crystal & space group & theory & result \\
\hline
BaGa$_2$As$_2$O$_7$ & R32 & PBEsol & unit-cell volume (hexagonal axes) 619.1 Å³; number of formula units Z 3 \\
Ca$_4$PSe$_2$Cl & I4/mmm & MACE-MPA-0 (machine-learned potential) & cell volume V 417.7 Å³; number of formula units Z 2 \\
Pb$_2$LaNbO$_6$ & C2/m & MACE-MPA-0 (machine-learned potential) & volume of the unit cell 318.3 Å³; number of formula units Z 2 \\
MgZn$_2$CdO$_4$ & Pmmm & SevenNet-0 (machine-learned potential) & volume of the unit cell 87.78 Å³; number of atoms in the cell 8; volume per atom 10.97 Å³ \\